Simulation summary

CHGNet 0.3.0 (machine-learned potential) predicts that VRuO$_{4}$ (Cmmm, orthorhombic) (same cell size and shape as TaRuO$_{4}$) has a softest optical mode frequency at q = 0 (negative if unstable) of -218.4 cm-1.
TM gives TiAuZn (P6$_{3}$/mmc, hexagonal) an enthalpy of formation of -0.29 eV atom⁻¹.